First-principles data

WC predicts that SiC$_2$N$_4$ (Pn$\bar{3}$m) (+3% biaxial (001) strain at constant perpendicular cell length) (remark: doubtful) has a hole effective mass m$_h$* harmonically averaged over directions of 0.886 mₑ.

r2SCAN+D3(BJ)+SOC predicts that a free-standing 2D crystal of WMo$_2$S$_6$ (Cm) (4 ML) has a hole effective mass m$_h$* harmonically averaged over directions of 0.834 mₑ.

BEEF-vdW predicts that InBi3STe5 (Cm) has a hole effective mass m$_h$* harmonically averaged over directions of 1.048 mₑ.

GGA-PBEsol gives Ba$_2$LuAsO$_6$ (Fm$\bar{3}$m) (remark: doubtful) a hole effective mass m$_h$* harmonically averaged over directions of 1.638 mₑ.

HSE06+D3 predicts that C4H5BrAtN3 (P-1) (remark: doubtful) has a hole effective mass m$_h$* harmonically averaged over directions of 5.226 mₑ.

r²SCAN predicts that Al$_4$PN$_3$ (Pm$\bar{3}$m) has a hole effective mass m$_h$* harmonically averaged over directions of 0.437 mₑ and a max. Γ phonon freq. (computed cell) of 713.4 cm-1.

mBJ predicts that Li$_2$SnGeS$_4$ (Cm) has a hole effective mass m$_h$* harmonically averaged over directions of 0.790 mₑ.

r2SCAN+rVV10 gives C10H8N2S2 (P21/c) (at 6 GPa) a hole effective mass m$_h$* harmonically averaged over directions of 1.030 mₑ.

r2SCAN+SOC gives YGaAl2N4 (Pmm2) a hole effective mass m$_h$* harmonically averaged over directions of 1.558 mₑ.

r2SCAN+D3(BJ) gives Si$_2$S$_3$Se (P$\bar{1}$) (ordered P$\bar{1}$ structure with 50% unlike-atom pairs) a hole effective mass m$_h$* harmonically averaged over directions of 1.434 mₑ and a relative energy E$_{rel}$ (reference: Cm ordering) of 0.150 meV/atom.

GGA-PBEsol gives HgZnS2 (Pmn21) (remark: doubtful) a hole effective mass m$_h$* harmonically averaged over directions of 0.196 mₑ.

r²SCAN predicts that Ba$_3$SrCa$_2$S$_6$ (Cm) has a hole effective mass m$_h$* harmonically averaged over directions of 0.651 mₑ, a max. Γ phonon freq. (computed cell) of 279.0 cm-1 and an alloy formation enthalpy from the P$\bar{3}$m1 parent compounds Ba$_2$CaS$_3$ and Sr$_2$CaS$_3$ of 7.389 meV/atom.